compound; symmetry; case; method; remark; result
wurtzite InAs; -; As_In; DD-RSH-CAM; further charges may be stable; "(2+/+) level relative to the valence band maximum 0.33 eV; (2+/+) level's depth below the conduction band minimum 0.24 eV"
monoclinic Ti2PdZn8; C2/m; -; r²SCAN; -; g(E_F) 0.38 per eV per atom